Calculated properties

DFT (r2SCAN) predicts that nickel digermanide (#12) has a cell volume V (12 atoms) of 179.9 Å³.

DFT-PBEsol gives ScAg5Si (scandium silver silicide) (#123) a cell volume V (Z = 1) of 124.6 Å³ and a volume per atom of 17.81 Å³.

PBE+D3(BJ) predicts that wurtzite MgSe (P63mc) has a cell volume V (4 atoms) of 105.7 Å³.

hybrid DFT (HSE06) gives Al2B4As3Sb3 (P3m1) a cell volume V of 225.7 Å³ and a number of atoms in the cell of 12.